Calculated properties

Crystal, Space group, Theory, Energy relative to the P4/mmm structure [meV/atom]
ordered SrSe₀.₅Te₀.₅, R3m, DFT (LDA), 43.56